First-principles data

Crystal  Symmetry  System  Functional  Remark  Result
NbPd4Au  C2/m, no. 12  -  r2SCAN meta-GGA  -  elastic constant C11 294 GPa; elastic constant C12 161 GPa; elastic constant C13 134 GPa; elastic constant C22 299 GPa; elastic constant C23 136 GPa; elastic constant C33 327 GPa
LaMnCuC  P4/nmm, no. 129  -  r2SCAN meta-GGA  -  EFG Vzz (La) -15.0 ×10²¹ V/m²; EFG asymmetry parameter η at the La site 0.00; magnitude of the La quadrupole coupling constant 74.6 MHz; highest NQR transition frequency for La 16.0 MHz; EFG Vzz (Mn) 4.08 ×10²¹ V/m²; EFG asymmetry parameter η at the Mn site 0.00
Zr6AlSe2  Pnnm, no. 58  -  r2SCAN meta-GGA  -  per-atom electron population of the occupied Zr(4d) states 3.1; normalized first moment of the occupied Zr 4d projected density of states about EF -1.61 eV; per-atom electron population of the occupied Al(3p) states 2.4; normalized first moment of the occupied Al 3p projected density of states about EF -1.90 eV; per-atom electron population of the occupied Se(4p) states 4.4; normalized first moment of the occupied Se 4p projected density of states about EF -5.38 eV
I-42d ZnSiAs2(110) on F-43m AlP(110)  -  -  r2SCAN+rVV10  -  work of separation (WoS) 2.00 J/m²; d_min across the interface 2.29 Å; interface dipole Δ 0.08 eV
bilayer with WS2 on top of SnSe  -  -  r2SCAN+rVV10 with HSE06 band edges  -  conduction band offset of WS2 with respect to SnSe -0.548 eV
Ca4Nb2O9  P21/c, no. 14  -  r2SCAN meta-GGA  -  u_rms(Ca) along a at 298 K 0.087 Å; Ca rms displacement from equilibrium along b, ⟨u_b²⟩^(1/2), at 298 K 0.084 Å; rms thermal displacement of Ca atoms parallel to c at 298 K 0.091 Å; u_rms(Nb) along a at 298 K 0.063 Å; Nb rms displacement from equilibrium along b, ⟨u_b²⟩^(1/2), at 298 K 0.062 Å; rms thermal displacement of Nb atoms parallel to c at 298 K 0.061 Å
Cu2CdSiSe2S2  C2, no. 5  -  r2SCAN shifted to the HSE06 gap  -  calculated offset of the absorption onset above the band gap 0.07 eV; direct-transition absorption onset at α = 10 × 10⁴ cm⁻¹ 3.11 eV; absorption coefficient at 589 nm from direct transitions 2.6 per μm; ideal solar cell efficiency for a 0.5 μm thick absorber with direct absorption only 22.8 %
Mo4Mn  I4/m, no. 87  -  r2SCAN meta-GGA  -  magnetic moment 0.00 μB per atom
ordered Cs0.75K0.25Au  Pm-3m, no. 221  -  PET-MAD-S 1.6 (machine-learned potential)  -  lowest optical phonon frequency at Γ (imaginary shown as negative) 18.53 cm⁻¹
C14H13CuN2O6P  P-1, no. 2  -  r2SCAN+rVV10  -  first-neighbor distance r(Cu–O) 1.94 Å
orthorhombic RuB2  -  -1% equibiaxial strain in (100)  r2SCAN meta-GGA  -  lowest optical phonon frequency at Γ (imaginary shown as negative) 138.1 cm⁻¹
Li3EuBi2S6  C2/m, no. 12  -  HSE06 hybrid DFT  -  E_form -1.07 eV atom⁻¹
BaSr3Sb2O  I4mm  at 300 K  r2SCAN+rVV10  -  v_median of heat carriers along the axis of smallest κ 1.7 km s⁻¹; median relaxation time of heat-carrying phonons along the lowest-κ direction 28 ps
PbTe1−xSex (x = 0.114)  Fm-3m, no. 225  random mixed crystal  HSE06 hybrid DFT  -  calculated band gap Eg 1.07 eV
YScOSe2  P4/nmm, no. 129  -  r2SCAN meta-GGA  -  rms thermal displacement of Y atoms parallel to c at 298 K 0.111 Å; root-mean-square displacement of yttrium perpendicular to the c axis at 298 K 0.076 Å; rms thermal displacement of Sc atoms parallel to c at 298 K 0.101 Å; root-mean-square displacement of scandium perpendicular to the c axis at 298 K 0.092 Å; rms thermal displacement of O atoms parallel to c at 298 K 0.117 Å; root-mean-square displacement of oxygen perpendicular to the c axis at 298 K 0.073 Å
quartz (SiO2)  P3221, no. 154  Hf–Cu defect pair (Hf_{Si}–Cu_{i})  PBE0  the host may rearrange around Hf_Si–Cu_i(-1)  charge-state transition level (-/+) referenced to the VBM 5.90 eV
Ga2AlN2P  P3m1  neutral N vacancy (next to 3 Al and 1 Ga), 24-atom cell, from the pure elements  HSE06 hybrid DFT  doubtful: it includes the strain energy of another functional's geometry  defect formation enthalpy ΔHf 4.45 eV
(332)-oriented Th2Hg surface  I4/mcm, no. 140  -  r2SCAN+rVV10  -  surface energy 1.33 J/m²
KCaPmBr6  P-31c  -  r2SCAN+rVV10 shifted to the HSE06 gap  -  n∞ 1.75; ε∞ 3.05; real part of the complex refractive index at 589 nm 1.78; double refraction at long wavelengths 0.013; birefringence value (Δn) at λ = 589 nm 0.014; Abbe number 31
AgAlP2Se5S  P1  -  BEEF-vdW  -  E_form -0.33 eV atom⁻¹
melt-quenched amorphous Ge43Te57  -  -  r2SCAN+rVV10  a learned potential made the glass  material density 5.480 g cm⁻³; modulus of elasticity 26.729 GPa; average coordination number Z 2.890; bond length (mean) 2.710 Å; formation energy 0.061 eV atom⁻¹
Mg2PbHg9S6Te6  Cm  -  B3LYP  -  calculated band gap Eg 0.43 eV
MnP-type PtGe  Pnma, no. 62  -  the Boltzmann equation for a metal (on r2SCAN's electron-phonon coupling, with PBEsol's spin-orbit correction)  -  electron mean free path λ at 300 K (r2SCAN, with any SOC correction) 7.5 nm; phonon-limited electrical resistivity at 300 K 27.54 uOhm cm; 300 K resistivity of 8-nm-wide square nanowires from r2SCAN, corrected for spin-orbit interaction where applicable 42.7 uOhm cm; electron Drude lifetime τD at T = 300 K from r2SCAN, with spin–orbit correction if any 9.8 fs; ρ_max/ρ_min over directions (r2SCAN, SOC-corrected where applicable) 1.35; phonon-limited resistivity at 300 K along the most conductive direction (r2SCAN, with any spin-orbit correction) 23.30 uOhm cm
(110)-oriented B2 PdAl surface  Pm-3m, no. 221  PdAl termination above PdAl  r2SCAN meta-GGA  -  work function 4.84 eV